crystal & symmetry & method & remark & result \\
\hline
Zr$_{3}$RuZn$_{2}$ & P4/mmm & MACE-MPA-0 (machine-learned potential) & - & unit-cell volume (6 atoms) 108.3 Å³; volume per atom 18.04 Å³ \\
α-Li$_{3}$N & - & SCAN & - & unit cell volume (Z = 1) 43.20 Å³ \\
La$_{2}$GeO$_{4}$Se & Pbcm & r2SCAN & - & volume of the conventional unit cell (32 atoms) 540.8 Å³; volume per atom 16.90 Å³ \\
Ge & P4$_{2}$/mnm & PBEsol & - & unit cell volume (12 atoms) 311.0 Å³; volume per atom 25.92 Å³ \\
Pb$_{2}$Mn$_{2}$S$_{3}$Te & Pm & PBEsol & not the ground state & cell volume V (8 atoms) 218.3 Å³ \\
NdGeBi & Cmcm & SevenNet-l3i5 (machine-learned potential) & - & unit cell volume (12 atoms) 335.6 Å³ \\
AlGaN$_{2}$ & R3m & LDA & - & cell volume V (hexagonal axes, 24 atoms) 256.5 Å³ \\
TlF$_{3}$ & Pnma & PET-MAD-S 1.6 (machine-learned potential) & - & conventional cell volume (16 atoms) 199.6 Å³ \\
Mn2CoAl3 & P4/mmm & LDA & doubtful: it relaxed to a cell whose proportions differ from the given one's by over 8% & cell volume V 70.12 Å³; number of atoms in the cell 6 \\
Mg$_{4}$Rh$_{7}$Ge$_{6}$ & Im$\bar{3}$m & PBEsol & - & cell volume 519.9 Å³; number of formula units Z 2 \\
Mg$_{3}$ZnSeTe$_{3}$ & Pm & HSE03 & - & cell volume 246.1 Å³; number of formula units Z 1; volume per atom 30.76 Å³ \\
TiNbSi$_{2}$As$_{2}$ & P4mm & r2SCAN & - & unit-cell volume (Z = 1) 95.58 Å³ \\
AuSn$_{2}$SiAs$_{3}$ & Pc & r2SCAN+rVV10 & - & unit cell volume 1616 Å³; number of formula units Z 10 \\
Pb$_{3}$ZnS$_{2}$Se$_{2}$ & Cm & PBEsol & - & cell volume 486.9 Å³; number of atoms in the cell 16 \\
Fe$_{5}$Ge$_{3}$ & Cmcm & r2SCAN & - & unit-cell volume (Z = 4) 409.3 Å³ \\
SnSi$_{8}$C & R3m & PBEsol & - & unit cell volume (hexagonal axes, 30 atoms) 575.9 Å³ \\